{"compound": "CsTiF3", "space_group": "Pm-3m", "method": "r²SCAN", "volume of the unit cell (5 atoms) [Å³]": 80.29, "volume per atom [Å³]": 16.06}
{"compound": "Cs2TaOF5", "space_group": "I4mm", "method": "r²SCAN", "unit cell volume [Å³]": 391.4, "number of formula units Z": 2}
{"compound": "tetragonal Zn2AuMg", "space_group": "I4/mmm", "method": "PBEsol", "unit-cell volume (Z = 2) [Å³]": 123.8}
{"compound": "Fe2Sc2F13", "space_group": "P-4", "method": "r²SCAN", "unit-cell volume (Z = 1) [Å³]": 241.1}
{"compound": "cubic AgSc5S8", "space_group": "F-43m", "method": "PBEsol", "unit cell volume [Å³]": 1195, "number of formula units Z": 4, "volume per atom [Å³]": 21.35}
{"compound": "orthorhombic TiHf3N4", "space_group": "Cmmm", "method": "PBEsol", "unit cell volume [Å³]": 175.1, "number of formula units Z": 2, "volume per atom [Å³]": 10.94}
{"compound": "tetragonal Ta5GeSi2", "space_group": "I4/mcm", "method": "r²SCAN", "volume of the conventional unit cell (Z = 4) [Å³]": 512.0, "volume per atom [Å³]": 16.00}
{"compound": "wolframite TaInO4", "method": "r²SCAN", "cell volume V [Å³]": 145.1, "number of atoms in the cell": 12}
{"compound": "BeCdZnTe3", "space_group": "P3m1", "method": "PET-MAD-S 1.6 (machine-learned potential)", "conventional cell volume [Å³]": 171.7, "number of formula units Z": 1}
{"compound": "CuBe2GaS4", "space_group": "I-42m", "method": "r2SCAN+rVV10", "cell volume [Å³]": 260.5, "number of atoms in the cell": 16, "volume per atom [Å³]": 16.28}
{"compound": "triclinic OsP3", "space_group": "P-1", "method": "r²SCAN", "unit cell volume (Z = 2) [Å³]": 128.2}
{"compound": "RbBO2", "space_group": "R-3c", "method": "r2SCANh", "cell volume V (hexagonal axes, Z = 18) [Å³]": 1158}
{"compound": "β1-Ni3Si", "method": "PBEsol", "conventional cell volume (4 atoms) [Å³]": 41.67}
{"compound": "orthorhombic Co5MoCr2", "space_group": "Cmmm", "method": "HSE06", "cell volume V (Z = 2) [Å³]": 172.7}
{"compound": "tetragonal GaRu4Sc5", "space_group": "P4/mmm", "method": "r²SCAN", "cell volume V (Z = 1) [Å³]": 168.9}
{"compound": "Nb2AlC MAX phase", "space_group": "P63/mmc", "method": "LAK", "unit cell volume [Å³]": 118.8, "number of formula units Z": 2}